DFT results

F6HfMg (Fm-3m) | PET-MAD-S 1.6 (machine-learned potential) | softest optical mode frequency at q = 0 (negative if unstable): 30.87 cm-1
anatase-type zirconium(IV) oxide(102) surface | r²SCAN | surface energy per unit area: 1.22 J m-2 [experimental value: ZrO2 (amorphous): mean surface energy = 0.7 J/m² (surface enthalpy, derived from calorimetric data)]
calcium thiocyanate (C2/c), S-on-N antisite, in equilibrium with the host's decomposition products | r2SCAN with HSE06 band edges | energy of formation for net charge +1 with the electron chemical potential at the VBM: -0.01 eV | energy of formation for net charge 0 with the electron chemical potential at the VBM: 2.24 eV | energy of formation for net charge -1 with the electron chemical potential at the VBM: 4.72 eV | energy of formation for net charge -2 with the electron chemical potential at the VBM: 7.92 eV | energy of formation for net charge -3 with the electron chemical potential at the VBM: 12.45 eV
paraelectric LiNbO3 (R-3c), holes | HSE06+SOC | 900 K Seebeck coefficient when doped to 1e+18 carriers per cubic centimeter: 899 μV/K | 900 K Seebeck coefficient when doped to 1e+19 carriers per cubic centimeter: 701 μV/K | 900 K Seebeck coefficient when doped to 1e+20 carriers per cubic centimeter: 503 μV/K | 900 K Seebeck coefficient when doped to 1e+21 carriers per cubic centimeter: 308 μV/K